Calculated properties

Within DFT-r2SCAN, WTeO6 (P21/c) is found to have a magnetization M of 0.00 μ_B/atom.
Within DFT-r2SCAN, ordered Sr0.5Ca0.5CuO2 (Amm2) is found to have a difference between the largest and smallest ω_p from the r²SCAN meta-GGA of 5.35 eV.
BeSiO3 (Ibca) was studied in DFT-r2SCAN, where its ρ_calc equals 2.64 g/cm3 and its cohesive energy (E_coh) equals 6.37 eV per atom.
RuSeS (Pca21) was studied in DFT-r2SCAN, where its E_f equals -0.59 eV per atom.
Within strained cells' stresses (r2SCAN+rVV10), Mg2TeI2 (R-3m) is found to have a P-wave modulus (AMSET input) of 43 GPa.
Within DFT-PBE, PdO2 (R-3m) is found to have a calculated E_g (direct) of 1.65 eV.
Within DFT (LDA), CuPdLaSi2 (I-4m2) is found to have a calculated E_g of 0.00 eV.
Sr3CdCl8 (R-3m) was studied in vdW-DF3-opt2, where its ρ_calc equals 3.17 g/cm3.